First-principles data

lithium diselenide (#2); HSE06 hybrid DFT; theoretical minimum direct band gap 1.77 eV
LuSbO4 (P21/c); HSE06 hybrid DFT; theoretical minimum direct band gap 4.44 eV; volumetric mass density 8.20 g/cm³; energy above the lowest-energy combination of other phases -64 meV/atom
potassium copper phosphate (#64); r²SCAN+U; theoretical minimum direct band gap 2.38 eV
Bi2CdS4 (#12); HSE06 hybrid DFT; theoretical minimum direct band gap 2.35 eV
B3 beryllium selenide; HSEsol; theoretical minimum direct band gap 5.46 eV [lab value: smallest direct gap = 5.5 eV (zincblende, direct gap at zone centre)]
KNaSnF6 (#149); HSE06 hybrid DFT; theoretical minimum direct band gap 8.02 eV; theoretical band gap with SOC 7.95 eV; theoretical min. direct gap (incl. SOC) 8.02 eV
Li3Mn2O5 (#2); HSE06 hybrid DFT; theoretical minimum direct band gap 2.85 eV
C4H9B5La2O15 (Cc); r²SCAN+rVV10; theoretical minimum direct band gap 5.21 eV
C13H11CuN3O6 (P-1); r²SCAN+rVV10; theoretical minimum direct band gap 1.98 eV
C4H14N2O11S2U (C2/c); HSE06 hybrid DFT; theoretical minimum direct band gap 4.31 eV; theoretical band gap with SOC 4.06 eV; theoretical min. direct gap (incl. SOC) 4.06 eV
double perovskite Ca2CoReO6; r²SCAN+U; theoretical minimum direct band gap 0.19 eV; theoretical band gap with SOC 0.10 eV
YAgSn2Se4 (#10); r²SCAN+rVV10; theoretical minimum direct band gap 0.79 eV; theoretical band gap with SOC 0.61 eV
Ca2ScPuO6 (#14); r2SCAN meta-GGA; theoretical minimum direct band gap 1.29 eV; theoretical band gap with SOC 1.28 eV
Rb2ThI4Br2 (#12); r²SCAN+rVV10; theoretical minimum direct band gap 3.56 eV; theoretical band gap with SOC 3.43 eV
Tl2PdF4 (#12); HSE06 hybrid DFT; theoretical minimum direct band gap 3.63 eV; theoretical band gap with SOC 3.32 eV; theoretical min. direct gap (incl. SOC) 3.59 eV
CsRb2TlAt4 (#166); HSE06 hybrid DFT; theoretical minimum direct band gap 3.50 eV